According to HSE06+BSE, Ge2N2O (Cmc21) (+0.8% biaxial strain in the (001) plane) has a refractive index at λ = 589 nm from the Bethe–Salpeter equation of 2.026. Measurements on Ge2N2O (phase not stated) find a refractive index of 1.8 (film, GeO2 layer nitrided by long ammonia anneal). At the HSE06+BSE level, CsTaO<sub>3</sub> (Cmmm) shows a refractive index at λ = 589 nm from the Bethe–Salpeter equation of 2.360. At the HSE06+BSE level, spinel ZnGa2O4 (Fd-3m) (+3% uniaxial strain along [110]) shows a refractive index at λ = 589 nm from the Bethe–Salpeter equation of 1.977. Experimentally, unstrained ZnGa2O4 (spinel, Fd-3m) has a refractive index of 1.948 (single crystal, at 600 nm, ellipsometry). At the HSE06+BSE level, GaYN2 (P-3m1) shows a refractive index at λ = 589 nm from the Bethe–Salpeter equation of 2.787. According to HSE06+BSE, CdSiN2 (I-42d) has a refractive index at λ = 589 nm from the Bethe–Salpeter equation of 2.383. At the HSE06+BSE level, ordered LiIn<sub>0.5</sub>Ga<sub>0.5</sub>S<sub>1.5</sub>Se<sub>0.5</sub> (P1) shows a refractive index at λ = 589 nm from the Bethe–Salpeter equation of 2.526.